Simulation summary

HSE06 without dispersion (on r²SCAN+rVV10's structures) predicts that SrPbO$_{2}$ in P2$_{1}$/m, no. 11 (scheme: MBD-FI, parts: layers) has an exfoliation energy (HSE06, no vdW correction) of -3.5 meV/Å².
HSE06 without dispersion (on r²SCAN+rVV10's structures) gives Pb$_{2}$Bi$_{2}$Te$_{2}$Se$_{3}$ in P$\bar{3}$m1, no. 164 (scheme: MBD-FI, parts: layers) an exfoliation energy (HSE06, no vdW correction) of 0.7 meV/Å².